Computed values

| Crystal | Symmetry | Method | Result |
|---|---|---|---|
| tetragonal CrTcF6 | I4/mmm | r²SCAN+U | calculated minimum direct energy gap 0.42 eV |
| RbCu2Br3 | Cmcm | HSEsol | calculated minimum direct energy gap 3.25 eV; calculated density 4.51 g/cm3; energy above the convex hull of competing phases -9 meV atom⁻¹ |
| monoclinic Li2BeGeO4 | P21/c | HSE | calculated minimum direct energy gap 6.50 eV |
| rhombohedral trilead bis(orthophosphate) | - | HSE | calculated minimum direct energy gap 4.78 eV |
| monoclinic LiMo4O8 | P2 | r²SCAN+U | calculated minimum direct energy gap 0.67 eV |
| tetragonal Mn2Zn4As2Te3 | I-4m2 | HSE | calculated minimum direct energy gap 1.35 eV |
| rhombohedral potassium tetrathioarsenate (K3AsS4) | R3c | r²SCAN | calculated minimum direct energy gap 2.37 eV |
| MgTiO2(OH)2 | P21/c | HSE | calculated minimum direct energy gap 4.12 eV |
| wurtzite BeS | P63mc | r²SCAN | calculated minimum direct energy gap 5.64 eV |
| tetragonal LiAgCoF6 | P42nm | r²SCANh | calculated minimum direct energy gap 1.90 eV; calculated density 4.51 g/cm3 |
| tetragonal LiYHfO4 | I-4m2 | HSE | calculated minimum direct energy gap 5.98 eV; calculated density 6.06 g/cm3; energy above the convex hull of competing phases 114 meV atom⁻¹ |
| tetragonal ordered ZnTe0.5S0.5 | I-42d | HSE | calculated minimum direct energy gap 2.51 eV |
| orthorhombic Cd2PI | Pmc21 | HSE06+D3 | calculated minimum direct energy gap 2.30 eV; calculated density 5.24 g/cm3; energy above the convex hull of competing phases 38 meV atom⁻¹ |
| CaMg2SbN | P4/mmm | r²SCAN | calculated minimum direct energy gap 0.49 eV |
| monoclinic KRhF7 | C2/m | r²SCAN | calculated minimum direct energy gap 0.17 eV |
| monoclinic Rb7V2Cl11 | C2/m | r²SCAN+U | calculated minimum direct energy gap 3.34 eV |
| orthorhombic BaPbBr3Cl | Pmc21 | HSE | calculated minimum direct energy gap 4.17 eV; bandgap calculated with spin–orbit coupling (SOC) 3.35 eV |
| tetragonal Li6MgO4 | P42/nmc | HSE | calculated minimum direct energy gap 6.32 eV |
| rhombohedral Sr3Cu2As2F2 | R-3m | HSE | calculated minimum direct energy gap 1.03 eV |
| MgI2 | Pa-3 | HSE | calculated minimum direct energy gap 2.70 eV |
| hexagonal SrSn2P2 | P63/mmc | HSE | calculated minimum direct energy gap 1.32 eV |
| trigonal SrMgZnN2 | P3m1 | HSEsol | calculated minimum direct energy gap 2.22 eV; calculated density 5.07 g/cm3; energy above the convex hull of competing phases 1 meV atom⁻¹ |
| Rb2BaTa2O7 | I4/mmm | HSE | calculated minimum direct energy gap 3.94 eV |
| tetragonal indium orthophosphate (InPO4) | I-4 | GGA-PBE | calculated minimum direct energy gap 3.68 eV |
| orthorhombic AgCa2YS4 | Cmmm | HSE | calculated minimum direct energy gap 3.47 eV |
| tetragonal LiTh3AsO5 | P4/nmm | HSE | calculated minimum direct energy gap 1.20 eV |
| cubic Mg3SbI3 | Pm-3m | HSE | calculated minimum direct energy gap 0.87 eV |
| TlIF4 | Immm | HSE | calculated minimum direct energy gap 3.70 eV |
| Ca3Cu2O4F2 | I4/mmm | r²SCAN | calculated minimum direct energy gap 1.20 eV |
| HgNbO3 | P-1 | HSE | calculated minimum direct energy gap 3.61 eV |
| Cu3BSe3 | R3 | HSE | calculated minimum direct energy gap 1.28 eV |
| tetragonal calcium wolframate (CaWO4) | I41/a | HSE | calculated minimum direct energy gap 5.70 eV |